normal spinel magnesium aluminium oxide, start: r²SCAN / G0W0 from r2SCAN / smallest direct quasiparticle gap from G0W0 on top of r2SCAN 8.80 eV / difference between the direct and fundamental band gaps (G0W0 from r2SCAN) 0.00 eV